First-principles data

m-hafnium dioxide, Ca–W defect pair (Ca_Hf–W_Hf) / PBE0 (remark: the host may rearrange around Ca_Hf–W_Hf(+2); the host may rearrange around Ca_Hf(0)) / binding energy of the complex (positive = bound) for (Ca_Hf–W_Hf)^{2+} from Ca_Hf^{0} + W_Hf^{2+}: 0.26 eV